{"formula": "α-BiB3O6", "sg": "C2", "case": "gap: HSE06, wavelength: 589, thickness: 500", "xc": "PBE with spin-orbit coupling, by independent particles and with the shift to HSE06's gap, at long wavelengths", "static refractive index (independent-particle approximation with spin-orbit coupling)": 1.86, "independent-particle birefringence in the long-wavelength limit including SOC": 0.151}
{"formula": "InGa2Se3", "sg": "Cm", "case": "gap: HSE06, wavelength: 589, thickness: 500", "xc": "r2SCAN with spin-orbit coupling, by independent particles and with the shift to HSE06's gap, at long wavelengths", "static refractive index (independent-particle approximation with spin-orbit coupling)": 2.71, "independent-particle birefringence in the long-wavelength limit including SOC": 0.005}
{"formula": "ZnKSb", "sg": "P-6m2, #187", "case": "gap: HSE06, wavelength: 589, thickness: 500", "xc": "PBE with spin-orbit coupling, by independent particles and with the shift to HSE06's gap, at long wavelengths", "static refractive index (independent-particle approximation with spin-orbit coupling)": 3.09, "independent-particle birefringence in the long-wavelength limit including SOC": 1.211}